{"compound": "orthorhombic Au2Ni2Co2Mn2N", "space_group": "Fmmm, no. 69", "method": "PBEsol", "average Co nearest-neighbor distance [angstrom]": 1.886}